Simulation summary

When PdSnSe3 (C2/m) is calculated with r2SCAN+rVV10, the gap slope with pressure is -131 meV/GPa, the calculated gap slope with log volume is 3.06 eV and the hydrostatic bulk modulus is 23.4 GPa.
We ran HSE06 on the Ti_{Sc} defect (site 1 of 3) in scandium(III) sulfide (R-3) (site fraction 1/12) and found that its lattice constant a is 6.415 Å, its lattice constant c is 18.03 Å, its mean distance from the doped site to its 6 nearest neighbours is 2.500 Å and its change in volume per atom is -1.607 %.